First-principles data

Calculations on Rb<sub>2</sub>Th<sub>2</sub>S<sub>5</sub> (No. 64) with r²SCAN+rVV10 yield a vibrational free energy (50 K) of 29 meV/atom, a vibrational free energy (100 K) of 24 meV/atom, a vibrational free energy (200 K) of 2 meV/atom, a vibrational free energy (298 K) of -31 meV/atom, a vibrational free energy (600 K) of -175 meV/atom and a vibrational free energy (1000 K) of -425 meV/atom.

With r²SCAN+rVV10, we obtain for AgMg<sub>2</sub>InSe<sub>4</sub> (No. 121) a vibrational free energy (50 K) of 28 meV/atom, a vibrational free energy (100 K) of 22 meV/atom, a vibrational free energy (200 K) of -1 meV/atom, a vibrational free energy (298 K) of -36 meV/atom, a vibrational free energy (600 K) of -184 meV/atom and a vibrational free energy (1000 K) of -441 meV/atom.